Calculated properties

GGA-PBEsol run on Mo2SbP (P-6m2) finished: min. optical phonon freq. at Γ (imag. as negative) = 165.6 1/cm, basal-plane resistivity due to electron-phonon scattering at 300 K = 28.00 micro-ohm cm, phonon-limited resistivity along the c axis at 300 K = 15.62 micro-ohm cm, EPC constant λ = 0.429, electron mean free path λ (300 K) = 4.874 nm
PET-OMAD-S (machine-learned potential) run on TiTa2NbC4 (I-4m2) finished: compression modulus = 281 GPa
GGA-PBEsol run on NaLi2P (Fm-3m) finished: cell volume per atom = 14.9 Å³ per atom
r²SCAN run on CdMgSr₂ (#225) finished: formation energy = -0.18 eV per atom
r2SCAN+U run on Ag3NiCl8 (P-3) finished: net spin moment = 0.00 μB per atom
r2SCAN+rVV10 run on parkerite (Bi₂Ni₃S₂) finished: formation energy = -0.34 eV per atom
r²SCAN run on BaO₄Ra₃Si₂ (#11), NM calculation finished: formation energy = -2.30 eV per atom
r²SCAN run on CaLa₂Se₄ (#122), NM calculation finished: D_calc = 5.66 g/cm³, cohesive energy of the solid = 5.19 eV per atom